DFT results

Pb₂Zn₂STe₃ (space group Pm) by PET-OMat-S (machine-learned potential) => cell volume V 248.1 Å³, number of formula units Z 1, volume per atom 31.01 Å³
Fe₄MnPdPt₂Ni₈ (space group Fmm2) by PBEsol => cell volume 751.1 Å³, number of atoms in the cell 64, volume per atom 11.74 Å³
AlBN2 (space group R3m) by PET-OMat-S (machine-learned potential) => cell volume V (hexagonal axes, Z = 3) 100.0 Å³
FePt₄Co₃ (space group P4̄m2) by SevenNet-l3i5 (machine-learned potential) => cell volume V (Z = 1) 106.2 Å³
AgLaCu (space group P4/nmm) by optB88-vdW => volume of the unit cell 136.8 Å³, number of atoms in the cell 6
full-Heusler Mn₂TiAl by r2SCAN => unit cell volume 214.4 Å³, number of formula units Z 4
Mg₂OsH₆ (space group Fm3̄m) by PBE => volume of the conventional unit cell 296.2 Å³, number of formula units Z 4
Al₂CS (space group I4̄2d) by r2SCAN+D3(BJ) => unit-cell volume (16 atoms) 241.4 Å³
ZnPb₃S₃Se (space group Pmmm) by PET-MAD-S 1.6 (machine-learned potential) => conventional cell volume 200.0 Å³, number of atoms in the cell 8
pseudowollastonite-type BaGeO₃ (space group C2/c) by r2SCAN => unit-cell volume (Z = 12) 1098 Å³, volume per atom 18.30 Å³
PtPdSi₂ (space group Pmc2₁) by PBE => unit cell volume 121.7 Å³, number of atoms in the cell 8
K2LiSb (space group F-43m) by r2SCAN => volume of the conventional unit cell 484.8 Å³, number of formula units Z 4
CdSiO₃ (space group R3̄) by PBEsol => volume of the unit cell (hexagonal axes, 30 atoms) 312.5 Å³, volume per atom 10.42 Å³
YPt2B2C (space group I4/mmm) by PBEsol => unit-cell volume 151.7 Å³, number of atoms in the cell 12
B3 MgTe by PBEsol => cell volume 266.9 Å³, number of formula units Z 4
Cd₃Hg₂Se₂Te₃ (space group R3m) by MACE-MPA-0+D3(BJ) (machine-learned potential) => cell volume (hexagonal axes) 981.0 Å³, number of atoms in the cell 30